Computed values

compound, space group, case, method, remark, surface energy σ [J/m2]
VCo3Pd2 (0001), No. 189, -, r2SCAN, -, 1.93
GaGePN4 (3-1-21), No. 146, -, r2SCAN, may be polar, 2.17
TiTa3C4 (110), No. 221, half a layer of Ta2C2 termination above TiTaC2, r2SCAN, -, 2.59
HfFe6Ga6 (011), No. 71, half a layer of Fe termination above 2 Ga, r2SCAN, -, 1.93
Ti2Pt2Pd (100), No. 127, 10.9-Å-thick slab, MACE-MPA-0 (machine-learned potential), -, 1.98
Mg8Au3Sn2 (010), No. 65, 20.5-Å-thick slab, PET-MAD-S 1.6 (machine-learned potential), -, 0.79
Ta5Mo4 (101), No. 139, 12.1-Å-thick slab, EAM (force field), -, 2.45
WRu3 (10-11), No. 194, 2 Ru termination above WRu, r2SCAN, -, 3.12
U3Fe4Ge4 (010), No. 71, -, r2SCAN, -, 1.70
Pt3Al4Si4 (101), No. 72, -, r2SCAN, -, 1.11
Co7ZnB4 (102), No. 38, -, r2SCAN, -, 2.65
K3VO4 (100), No. 198, -, r2SCAN+rVV10, -, 0.49
Y5PdAl4, P4/mmm, "(110) surface, 5.0 Å film", PET-MAD-S 1.6 (machine-learned potential), -, 1.15
Sr8Zn4Ta3SbO20F4 (011), No. 2, -, r2SCAN+rVV10, -, 1.24
Y3ZnIn2 (102), No. 123, -, PBEsol, -, 1.20
CuInAl4S8 (11-20), No. 160, -, r2SCAN, -, 0.55
La4O4Se2S (302), No. 38, -, r2SCAN, may be polar, 0.75
Ti2MoCu (110), No. 225, 4.3-Å-thick slab, r2SCAN, -, 2.17
Sc3Al (21-30), No. 194, -, r2SCAN, -, 1.45
Li5Ni2Si2 (0001), No. 164, -, r2SCAN, -, 0.43
phase III KNO3 (11-20), -, O termination above KNO, r2SCAN, -, 0.22
W2PN (10-12), No. 187, -, r2SCAN, -, 1.65
Pt2B (110), No. 63, -, r2SCAN+rVV10, -, 1.77
V4CAs3 (10-10), No. 194, -, PBEsol, -, 2.10